Calculated properties

1. Fe₁₂CoGe₃ (iron cobalt germanide) (space group Pm3̄m, #221): DFT (PBEsol) current weighted mean free path at 300 K 8.5 nm, currents spin polarisation towards the majority 85 %
2. Mn2Co3Ge (space group P-3m1): DFT (PBEsol) current weighted mean free path at 300 K 7.6 nm, currents spin polarisation towards the majority 100 %
3. GdSn₂ intermetallic (space group Cmcm, #63): DFT (PBEsol) current weighted mean free path at 300 K 7.4 nm, size of the currents spin polarisation 0.0 %
4. Eu₄Ir intermetallic (space group I4₁/amd, #141): DFT (PBEsol) current weighted mean free path at 300 K 7.6 nm, currents spin polarisation towards the majority -50 %